DFT results

r²SCAN run on hexagonal Y3RhIn5 [#189] finished: interband ε2 (0.5 eV) = 39, interband ε2 (0.75 eV) = 32, interband ε2 (1 eV) = 26, interband ε2 (1.25 eV) = 18, interband ε2 (1.5 eV) = 18, interband ε2 (2 eV) = 23
r²SCAN run on monoclinic La2SiO5 (lanthanum monosilicate) [#14] finished: rms displacement at 298 K (La, a) = 0.074 Å, rms displacement at 298 K (La, b) = 0.080 Å, rms displacement at 298 K (La, c) = 0.065 Å, rms displacement at 298 K (Si, a) = 0.065 Å, rms displacement at 298 K (Si, b) = 0.078 Å, rms displacement at 298 K (Si, c) = 0.067 Å
r²SCAN run on TaWMoMn [F-43m] finished: mean Bader basin volume (Ta) = 14.1 Å³, mean Bader basin volume (W) = 17.0 Å³, mean Bader basin volume (Mo) = 15.9 Å³, mean Bader basin volume (Mn) = 12.8 Å³
r²SCAN run on orthorhombic TaRuSi [#62] finished: formation energy = -0.71 eV per atom